Calculated properties

- MgHg2Zn2Se5 (R3m): r²SCAN unit cell volume (hexagonal axes) 782.3 Å³, number of atoms in the cell 30
- HfSc2N (Immm): BEEF-vdW conventional cell volume 145.1 Å³, number of formula units Z 2
- ZnEuCl4 (I41/a): r2SCAN+rVV10 unit-cell volume 586.3 Å³, number of atoms in the cell 24
- CsRhSn4 (I4/mcm): r²SCAN unit-cell volume 774.5 Å³, number of atoms in the cell 24, volume per atom 32.27 Å³
- SrI2 (Pnma): rev-vdW-DF2 unit cell volume 505.4 Å³, number of formula units Z 4, volume per atom 42.12 Å³
- Zn4CdS4Te (R3m): PET-MAD-S 1.6+D3(BJ) (machine-learned potential) unit cell volume (hexagonal axes) 660.4 Å³, number of formula units Z 3, volume per atom 22.01 Å³
- YSiS3 (P21/c): r²SCAN cell volume V (20 atoms) 427.4 Å³
- D022 Al3Nb (I4/mmm): GGA-PBE cell volume V 128.1 Å³, number of formula units Z 2
- CuNa3F7 (Cm): r²SCAN unit cell volume (Z = 2) 277.0 Å³
- CoZr2 (I4/mcm): r2SCANh unit cell volume 229.6 Å³, number of formula units Z 4
- InIrY2C (P4/mmm): r²SCAN cell volume V 99.95 Å³, number of atoms in the cell 5
- Al2In2AsSb3 (P-4m2): rev-vdW-DF2 cell volume V 252.7 Å³, number of formula units Z 1
- AuBe5-type Ni5Zr: SevenNet-0 (machine-learned potential) volume of the unit cell (24 atoms) 300.3 Å³
- MgAg4CaO4 (P-1): r²SCAN unit cell volume 1069 Å³, number of formula units Z 8, volume per atom 13.36 Å³
- CsI (Amm2): GGA-PBE volume of the unit cell 9369 Å³, number of atoms in the cell 40
- CsRbCaBr4 (I4mm): PET-MAD-S 1.6 (machine-learned potential) unit cell volume 566.2 Å³, number of atoms in the cell 14
- Ti5C4O (R-3m): r²SCAN unit cell volume (hexagonal axes, Z = 3) 303.2 Å³
- fluorite-type LuH2 (Fm-3m): GGA-PBEsol conventional cell volume (12 atoms) 122.3 Å³
- FeMgAs (P-62m): r²SCAN volume of the conventional unit cell (9 atoms) 142.5 Å³
- AuSi2Sb3 (Cc): r²SCAN cell volume V (24 atoms) 675.4 Å³
- Hg2Mg10B18O39 (P3m1): r²SCAN cell volume 642.4 Å³, number of formula units Z 1
- Zr2SnBaO6 (P4/mmm): GGA-PBEsol conventional cell volume 143.7 Å³, number of formula units Z 1, volume per atom 14.37 Å³
- PrRbO2 (R-3m): r2SCAN+rVV10 unit-cell volume (hexagonal axes) 228.5 Å³, number of formula units Z 3
- Si3Ge3N8 (C2): r²SCAN unit cell volume 291.0 Å³, number of formula units Z 2, volume per atom 10.39 Å³
- Sn2RbCsI4Br2 (P21): r2SCAN+rVV10 volume of the unit cell 842.8 Å³, number of formula units Z 2
- monoclinic ZrO2: LAK unit cell volume 145.9 Å³, number of atoms in the cell 12, volume per atom 12.16 Å³
- Bi2Te3 (R-3m): MACE-MPA-0+D3(BJ) (machine-learned potential) volume of the conventional unit cell (hexagonal axes) 508.2 Å³, number of atoms in the cell 15
- PbTlRbF6 (P312): r²SCAN cell volume V 190.6 Å³, number of atoms in the cell 9, volume per atom 21.18 Å³
- Sr3SiN3 (R-3): MACE-MPA-0 (machine-learned potential) cell volume V (hexagonal axes, 42 atoms) 769.7 Å³
- InMg2Rh3 (P-3m1): GGA-PBEsol unit-cell volume (6 atoms) 91.02 Å³
- In5GaAsP2Sb3 (Pm): PET-MAD-S 1.6 (machine-learned potential) unit cell volume 354.9 Å³, number of formula units Z 1
- InCu8Mg3 (P3m1): r²SCAN conventional cell volume (12 atoms) 169.2 Å³